The Bi_{Sb} defect in tetragonal NbSiSb (P4/nmm) (substitution level 1/8) was studied in MS-B86bl, where its DOS within ~0.4 eV of E_F equals 0.225 states/eV per atom.
The As_{N} defect in rhombohedral Zr₆NO (R3̄) (substitution level 1/4) was studied in HSE06, where its DOS within ~0.4 eV of E_F equals 0.402 states/eV per atom.
monoclinic Sc₈LiMg₃ (Cm) was studied in r2SCAN+D3(BJ), where its DOS within ~0.4 eV of E_F equals 1.211 states/eV per atom and its ΔH_mix relative to Sc₂Mg (Cmcm) and Sc₂Li (Cmcm) equals 6.066 meV/atom.
Within MVS, orthorhombic VMo₂RuCN (Imm2) (remark: doubtful: the cells may differ in a second way, such as a distortion that only some of them made, so their differences needn't come from the stated change) is found to have a DOS within ~0.4 eV of E_F of 0.576 states/eV per atom.
Within r2SCAN, orthorhombic PtAg₂Cu₃ (Pmmm) is found to have a DOS within ~0.4 eV of E_F of 0.327 states/eV per atom.
The Ag_{Au} defect (next to 6 Bi and 2 Cu) in trigonal Au₂Cu₄Sn₃Bi₃ (P3m1) (substitution level 1/6) was studied in r2SCAN, where its DOS within ~0.4 eV of E_F equals 0.405 states/eV per atom.
The W_{Nb}⁰ defect in tetragonal NbW₃ (P4₂/mmc) (32-atom host supercell) was studied in r2SCAN, where its DOS within ~0.4 eV of E_F equals 0.593 states/eV per atom.
Nb2GaC MAX phase (P63/mmc) was studied in PBEsol, where its DOS within ~0.4 eV of E_F equals 0.392 states/eV per atom.
hexagonal Ru₃GaGe₂ (P6/mmm) (P6/mmm-ordered, unlike-pair fraction 30%) was studied in PBEsol, where its DOS within ~0.4 eV of E_F equals 1.195 states/eV per atom.
The Ti_{Pt}⁰ defect (site 1 of 2) in trigonal TiPt₃Te₈ (P3̄m1) (36-atom host supercell) was studied in HISS, where its DOS within ~0.4 eV of E_F equals 0.326 states/eV per atom.
rhombohedral Ta₈Te₃ (R3̄m) was studied in optPBE-vdW, where its DOS within ~0.4 eV of E_F equals 1.013 states/eV per atom.
Within HSE06, MoPd2Zn (I4/mmm) is found to have a DOS within ~0.4 eV of E_F of 0.647 states/eV per atom.
Within r2SCAN, the Hf_{Nb} defect in 2H-niobium diselenide (P6₃/mmc) (substitution level 1/8) (remark: doubtful: the cells may differ in a second way, such as a distortion that only some of them made, so their differences needn't come from the stated change) is found to have a DOS within ~0.4 eV of E_F of 0.594 states/eV per atom.
rhombohedral Ti₂WCo₆Ni₃ (R3m) was studied in r2SCAN, where its DOS within ~0.4 eV of E_F equals 0.839 states/eV per atom, its Hill shear modulus equals 126.6 GPa, its isotropic Young's modulus in the Voigt–Reuss–Hill (VRH) scheme equals 325.1 GPa, its elastic stiffness c11 equals 430.9 GPa, its elastic stiffness c12 equals 172.4 GPa and its elastic stiffness c13 equals 144.2 GPa.
Within SCAN, the V_{Ag}⁰ defect in tetragonal CaAg₄P₂ (P4₂/mnm) (28-atom host supercell) is found to have a DOS within ~0.4 eV of E_F of 0.177 states/eV per atom.
Within r2SCAN-L, trigonal In₄Ga₂N₃As₃ (P3m1) ((0001) in-plane biaxial strain of +2.25%) is found to have a DOS within ~0.4 eV of E_F of 0.121 states/eV per atom.
Within vdW-DF, Lu2Ir2O7 (Fd-3m) is found to have a DOS within ~0.4 eV of E_F of 0.461 states/eV per atom.
The Hᵢ⁰ defect in tetragonal Ti₂RuZn (P4/mmm) (32-atom host supercell) was studied in PBEsol, where its DOS within ~0.4 eV of E_F equals 0.567 states/eV per atom.
Within r2SCAN, rhombohedral Na₃HgF₆ (R3) (remark: doubtful: the average over energy may be far from the value at the Fermi level itself, and can even change the other way) is found to have a DOS within ~0.4 eV of E_F of 0.549 states/eV per atom.
triclinic C₁₀H₆F₂AuI₄N₂ (P1̄) was studied in r2SCAN+D3(BJ) (remark: doubtful: the average over energy may be far from the value at the Fermi level itself, and can even change the other way), where its DOS within ~0.4 eV of E_F equals 0.109 states/eV per atom.
theta-manganese mononitride (I4/mmm) (uniaxial [110] strain of -1.5%) was studied in AM05, where its DOS within ~0.4 eV of E_F equals 0.463 states/eV per atom and its maximum atom-resolved spin moment equals 3.123 Bohr magnetons. Experiment gives unstrained MnN (θ, tetragonally distorted rocksalt, I4/mmm) an ordered moment of 3.3 μB (for Mn, 298 K, neutron powder diffraction).
Zr3PdHg4 (I4/mmm) was studied in rSCAN, where its DOS within ~0.4 eV of E_F equals 0.876 states/eV per atom.
Within r2SCAN, monoclinic InAu₂Sb (Pm) is found to have a DOS within ~0.4 eV of E_F of 0.382 states/eV per atom.
orthorhombic Ti₂CrCN₂ (Immm) was studied in HSE06, where its DOS within ~0.4 eV of E_F equals 0.166 states/eV per atom, its spin polarization P close to the Fermi level equals -38.55 % and its maximum atom-resolved spin moment equals 2.457 Bohr magnetons.